* Ga3AlN4 (P3m1): DFT (LDA) volume of the conventional unit cell (8 atoms) 87.10 Å³
* calcium ruthenium trioxide (P6₃22, no. 182): DFT-r2SCAN volume of the conventional unit cell 132.9 Å³, number of atoms in the cell 10, volume per atom 13.29 Å³
* Sc₂Bi (I4/mmm, no. 139): DFT-r2SCAN volume of the conventional unit cell (12 atoms) 298.2 Å³, volume per atom 24.85 Å³
* 1T-SnSe2 (P-3m1): DFT (LDA) volume of the conventional unit cell 74.06 Å³, number of formula units Z 1